First-principles data

Ca2ScMoO6 (space group P21/c) by r2SCAN+U → Mo–O nearest-neighbor distance 1.91 angstrom, Sc–O nearest-neighbor distance 2.07 angstrom, Ca–O nearest-neighbor distance 2.31 angstrom
Ti6C2O3N (space group C2/m) by r2SCAN → Ti–C nearest-neighbor distance 2.07 angstrom, Ti–N nearest-neighbor distance 2.09 angstrom, Ti–O nearest-neighbor distance 2.20 angstrom
chalcophanite (ZnMn3O7·3H2O) by r2SCAN+U+rVV10 → O–H nearest-neighbor distance 0.98 angstrom, Mn–O nearest-neighbor distance 1.86 angstrom, Zn–O nearest-neighbor distance 2.06 angstrom
CdAl2Se2S2 (space group C2) by r2SCAN → Al–S nearest-neighbor distance 2.27 angstrom, Al–Se nearest-neighbor distance 2.39 angstrom, Cd–S nearest-neighbor distance 2.56 angstrom
Y5Ru2Pt (space group I4/mcm) by r2SCAN → d_NN(Ru–Ru) 2.54 angstrom, Y–Ru nearest-neighbor distance 2.89 angstrom, Y–Pt nearest-neighbor distance 3.12 angstrom
RhZn2In (space group I-4m2) by r2SCAN → Rh–Zn nearest-neighbor distance 2.73 angstrom, Zn–In nearest-neighbor distance 2.73 angstrom
Ni2Pt (space group Cm) by r2SCAN → Ni–Pt nearest-neighbor distance 2.53 angstrom
Zn2Al (space group I4/mmm) by r2SCAN → d_NN(Zn–Zn) 2.73 angstrom, d_NN(Al–Al) 2.77 angstrom
SrMn2O4 (space group Pmmn) by r2SCAN+U → Mn–O nearest-neighbor distance 1.89 angstrom, Sr–O nearest-neighbor distance 2.40 angstrom
La6BiAs2Se3 (space group C2/m) by r2SCAN+rVV10 → La–Se nearest-neighbor distance 3.03 angstrom, La–As nearest-neighbor distance 3.04 angstrom, La–Bi nearest-neighbor distance 3.19 angstrom
ZrNiRh2 (space group P4/mmm) by r2SCAN → Ni–Rh nearest-neighbor distance 2.72 angstrom, Zr–Rh nearest-neighbor distance 2.72 angstrom
KMg3AlSi3O10(OH)2 (space group P1) by r2SCAN → H–O nearest-neighbor distance 0.96 angstrom, Si–O nearest-neighbor distance 1.59 angstrom, Al–O nearest-neighbor distance 1.73 angstrom, Mg–O nearest-neighbor distance 2.00 angstrom, K–O nearest-neighbor distance 2.73 angstrom